crystal	space group	functional	result
MnPbNa2P2O8	P-3m1	r²SCAN	volume of the unit cell (14 atoms) 171.2 Å³
TaZrSi2	P4/mmm	MACE-MPA-0 (machine-learned potential)	volume of the conventional unit cell (Z = 1) 71.71 Å³